compound & space group & functional & remark & computed absorption onset energy minus bandgap [eV] & lowest photon energy with direct absorption coefficient α_dir ≥ 10 μm⁻¹ [eV] & absorption coefficient at 589 nm from direct transitions [per μm] & photovoltaic efficiency limit of a 0.5 μm film from direct optical transitions [%] \\
\hline
Sr3Pm2PuN6 & C2/m & r²SCAN shifted to the HSE06 gap & 4f levels left out & 0.25 & 1.67 & 4.6 & 24.9 \\
Cs2BaNp2S7 & I4/mmm & r²SCAN+rVV10 shifted to the HSE06 gap & - & 0.00 & 1.42 & 14 & 32.8 \\
Cs5USe5 & C2/m & r²SCAN+rVV10 shifted to the HSE06 gap & - & 0.04 & 1.98 & 13 & 25.9 \\
Rb2AcUS4 & P2/m & r²SCAN+rVV10 shifted to the HSE06 gap & - & 0.00 & 1.49 & 6.9 & 31.0 \\
SnSe2 & R-3m & r²SCAN+rVV10 shifted to the HSE06 gap & - & 0.80 & 2.78 & 2.0 & 14.4 \\
K2BaHg2Se4 & C2/m & r²SCAN+rVV10 shifted to the HSE06 gap & - & 0.13 & 2.45 & 7.3 & 27.0 \\
LiGe3SbTe5 & R3m & r²SCAN shifted to the HSE06 gap with spin–orbit coupling & - & 0.09 & 1.19 & 100 & 21.4 \\
KCe2Ag3S6 & C2/m & r²SCAN+rVV10 shifted to the HSE06 gap & - & 0.24 & 1.72 & 23 & 26.0 \\